r2SCAN+rVV10 predicts that SnSO$_4$ [P$\bar{1}$, no. 2] has a Sn phonon band center of 104 cm^-1, a S phonon band center of 675 cm^-1 and an O phonon band center of 484 cm^-1.
r2SCAN with HSE06's shift predicts that non-crystalline Si$_{0.53}$Zn$_{0.38}$B$_{0.09}$O$_{1.575}$ (remark: a learned potential made the glass) has a RI at 633 nm of 1.597.